{"compound": "ordered Ga0.25Al0.75N", "space_group": "P3m1, no. 156", "system": "at 10 GPa", "method": "GGA-PBEsol", "remark": "without LO-TO splitting", "highest optical phonon frequency at Γ [1/cm]": 847}
{"compound": "Co2AgAl", "space_group": "P3m1, no. 156", "method": "SevenNet-l3i5 (machine-learned potential)", "remark": "without LO-TO splitting", "highest optical phonon frequency at Γ [1/cm]": 309}
{"compound": "SnSTe", "space_group": "P63mc, no. 186", "system": "+1% uniaxial strain along [1-100]", "method": "r2SCAN+D3(BJ)", "remark": "without LO-TO splitting", "highest optical phonon frequency at Γ [1/cm]": 286}
{"compound": "MgTi2Sn", "space_group": "P4/mmm", "method": "r²SCAN", "remark": "without LO-TO splitting", "highest optical phonon frequency at Γ [1/cm]": 299}
{"compound": "CuAlSiO4", "space_group": "R3c, no. 161", "method": "r²SCAN", "remark": "without LO-TO splitting", "highest optical phonon frequency at Γ [1/cm]": 1117}
{"compound": "BaSb", "space_group": "P-62m, no. 189", "method": "r2SCAN+rVV10", "remark": "without LO-TO splitting", "highest optical phonon frequency at Γ [1/cm]": 169}
{"compound": "Sb2ScAlO6", "space_group": "R3m, no. 160", "system": "+0.75% shear strain between [1-100] and [0001]", "method": "r²SCAN", "remark": "without LO-TO splitting", "highest optical phonon frequency at Γ [1/cm]": 760}
{"compound": "Ba2LaF6", "space_group": "Immm", "method": "r²SCAN", "remark": "without LO-TO splitting", "highest optical phonon frequency at Γ [1/cm]": 351}
{"compound": "Cu2HfP2", "space_group": "P-3m1", "system": "at 8 GPa", "method": "GGA-PBEsol", "remark": "without LO-TO splitting", "highest optical phonon frequency at Γ [1/cm]": 384}
{"compound": "Ni6CoSi7", "space_group": "P4/mmm, no. 123", "method": "GGA-PBEsol", "remark": "without LO-TO splitting", "highest optical phonon frequency at Γ [1/cm]": 385}
{"compound": "ordered Hf0.2Zr0.8Se2", "space_group": "P-3m1, no. 164", "system": "+1% uniaxial strain along [11-20]", "method": "rVV10", "remark": "without LO-TO splitting", "highest optical phonon frequency at Γ [1/cm]": 245}
{"compound": "BaSr2Si3O9", "space_group": "P-1, no. 2", "method": "r²SCAN", "remark": "without LO-TO splitting", "highest optical phonon frequency at Γ [1/cm]": 1045}